Calculated properties

Calculations on Cu3Rh (Immm, orthorhombic) with SevenNet-0 (machine-learned potential) yield a unit cell volume (8 atoms) of 100.8 Å³ and a volume per atom of 12.60 Å³. With LDA, we obtain for CaPd2P2 (P4/mmm, tetragonal) a unit cell volume (5 atoms) of 80.36 Å³. Calculations on low-cristobalite aluminum phosphate (C222_1, orthorhombic) with MACE-MPA-0 (machine-learned potential) yield a unit cell volume (24 atoms) of 385.2 Å³. Calculations on Y3Ga4Al4 (Immm, orthorhombic) with r²SCAN yield a unit cell volume of 436.9 Å³, a number of atoms in the cell of 22 and a volume per atom of 19.86 Å³.